DFT results

r²SCAN+rVV10 run on TlAt5 (Cm, No. 8) finished: distance to the convex hull = 55 meV atom⁻¹, density ρ = 7.30 g/cc, ΔEf with SOC = -0.090 eV per atom
r2SCAN meta-GGA run on rubidium niobium fluoride Rb2NbF6 (P-3m1, No. 164) finished: shear modulus G = 15.0 GPa, E = 38.5 GPa, ν = 0.29, density ρ = 4.15 g/cc, bulk modulus B = 30.2 GPa, universal anisotropy index A^U = 0.21